Computed values

## AlScO3 in #11, -3% (100) biaxial strain
PBEsol results
lowest ω_opt(Γ) (< 0 if imaginary): 116.7 1/cm
relative permittivity ε_r (electronic contribution, averaged over directions): 3.577
direction-averaged n(0): 1.891

## Pt12IrRh3 in #123
r2SCAN results
Ir–Pt nearest-neighbor distance: 2.76 Å
closest Pt–Pt contact distance: 2.76 Å
Rh–Pt nearest-neighbor distance: 2.76 Å

## Sc2CaS3 in #164, (10-11) surface plane, outermost layer half a plane of Ca, subsurface S
r2SCAN results
isotropic surface stress f (tensile positive): 0.8 N/m

## α-Bi2O3 in P21/c, at 300 K
r2SCAN results
cubic force at classical thermal amplitudes (% of harmonic): 17
4ph percentage of the scattering rate of heat-carrying modes: 11
coherence contribution to lattice thermal conductivity in percent: 21

## Cs2MnInCl6 in R-3m
r2SCAN+U+rVV10 results
mean Bader effective charge Q_B of Cs: 0.88 e
mean Bader effective charge Q_B of Mn: 1.44 e
mean Bader effective charge Q_B of In: 1.28 e
mean Bader effective charge Q_B of Cl: -0.75 e

## ZnPtRuTi in #216
r2SCAN results
Drude plasma energy ħΩ_p: 2.00 eV
root mean square (RMS) electron velocity on the Fermi surface: 4.99 ×10⁵ m/s
ρλ: 63.6 ×10⁻¹⁶ Ω m²

## In2YLa in #123
r2SCAN results
DOS at the Fermi level: 0.51 per eV per atom

## Zn3Ag6F14 in #143
r2SCAN results
band gap pressure coefficient: -1.9 meV/GPa
calculated hydrostatic deformation potential of the gap (dE_g/dlnV): 0.12 eV
calculated direct band gap deformation potential ∂E_g,dir/∂ln V: -0.21 eV
normalized volume derivative of the magnetic moment, (V/M)(dM/dV): 0.28
modulus of hydrostatic compression: 63.5 GPa